Simulation summary

r²SCAN+D3 run on A15 V3Ga [Pm-3n] (remark: in its own antiferromagnetic order) finished: magnetic moment per formula unit = 0.00 μB
DFT-r2SCAN run on CuLuOsZr [P4/nmm] finished: magnetic moment = 0.00 μB per formula unit
DFT-r2SCAN run on Fe12GaSi3 [R-3m] finished: net moment = 27.42 μB per formula unit
DFT-r2SCAN run on C2Cl2Hf2NSc2 [P-3m1] finished: total spin moment = 0.00 μB/formula unit
DFT-r2SCAN run on C2Ca2CoN2 [Ibam] finished: net moment per formula unit = 0.29 μB
DFT-r2SCAN run on InPt4 [P4/m] finished: net moment per formula unit = 0.00 μB
r²SCAN+rVV10 run on titanium trichloride [Immm] finished: total spin moment = 1.0 μB/formula unit
DFT-r2SCAN run on alpha-AlBaCaF7 finished: net magnetic moment = 0.00 μB per formula unit
DFT-PBEsol run on ErMoO4 [I41/amd] (remark: another spin order may be lower) finished: total spin moment = 2.17 μB per formula unit
r²SCAN+U run on Mg2O6V2Zr [Pnma] finished: total magnetic moment = 0.00 μB/formula unit
DFT (LDA) run on S3Se3Sn2V [Cm] finished: total spin moment per formula unit = 0.48 μB
DFT-r2SCAN run on AlNb6Ta [Cmmm] finished: magnetic moment = 0.00 μB/formula unit
r²SCAN+rVV10 run on Cl6HgK2Ru [Fm-3m] (remark: the magnetic order is undecided) finished: net magnetic moment = 0.00 μB/formula unit
PBEsol+SOC run on FeGeMn [Pmmn] (remark: other calculations of this phase find no net moment) finished: total magnetic moment = 4.98 μB/formula unit
DFT-r2SCAN run on MoPt7Rh16 [Cm] finished: total spin moment = 0.00 μB/formula unit
DFT-r2SCAN run on CsNbMoO6 [Ima2] finished: magnetic moment per formula unit = 0.00 μB